Task: estimate the hybrid DFT (HSE06) result for ordered Sn0.25Ge0.75O2 (P3221, trigonal) (temperature: 300).
Answer: BTE-predicted c-direction phonon thermal conductivity κph at 300 K in HSE06 4.27 W/(m K)